Computed values

Ba10CuB5N12 (space group P4/mmm), (100) surface by DFT (r2SCAN) (remark: may be polar) → surface energy 0.61 J/m²
Nb6Si5 (space group Ibam), (010) surface by DFT (r2SCAN) → surface energy 2.07 J/m²
Nb2Se9 (space group P-1), (1-10) surface, Se termination above Se and Se by r2SCAN+rVV10 → surface energy 0.18 J/m²
Mn2FePb3 (space group Cmmm), (110) surface by DFT (r2SCAN) → surface energy 0.73 J/m²
MgNiIn4 (space group Cmcm), (130) surface, non-spin-polarized by r2SCAN+rVV10 → surface energy 0.88 J/m²
ScTiNi (space group P-62m), (10-10) surface, film thickness 14.5 Å by hybrid DFT (HSE06) (remark: doubtful: it includes the strain energy of another functional's geometry) → surface energy 2.16 J/m²
EuSnI4 (space group P2_1), (100) surface by DFT (r2SCAN) → surface energy 0.12 J/m²
Ti8Ge16O47Se (space group P1), (1-10) surface by DFT (r2SCAN) → surface energy 0.69 J/m²
YScMg2Ag4 (space group R-3m), (01-18) surface, YScMg2Ag4 termination above YScMg2Ag4 by DFT (r2SCAN) → surface energy 1.07 J/m²
Co5InAl4 (space group P4/mmm), (110) surface, film thickness 6.0 Å by DFT (LDA) (remark: doubtful: it includes the strain energy of another functional's geometry) → surface energy 2.33 J/m²
Rb2Na2Sn2Sb2BrCl (space group P-3m1), (0001) surface by r2SCAN+rVV10 → surface energy 0.42 J/m²
AlIrTeO6 (space group P4_2nm), (110) surface by DFT (r2SCAN) → surface energy 1.10 J/m²
MgRh6Al5 (space group Immm), (100) surface, MgRh6Al5 termination above MgRh6Al5 by DFT (r2SCAN) → surface energy 2.15 J/m²
Mn3RhN antiperovskite, (111) surface, half a layer of N termination above Mn3Rh by DFT (r2SCAN) → surface energy 1.91 J/m²
Cd2Zn2Se3Te (space group R3m), (11-20) surface, film thickness 10.5 Å by SevenNet-0 (machine-learned potential) → surface energy 0.24 J/m²
Pb2HgUO8 (space group Pmmm), (010) surface by DFT (r2SCAN) → surface energy 0.75 J/m²